DFT results

crystal & space group & method & cell volume V [Å³] & number of atoms in the cell \\
\hline
TlAu₃Se₂ & P-3m1 & DFT-HSE06 & 175.7 & 6 \\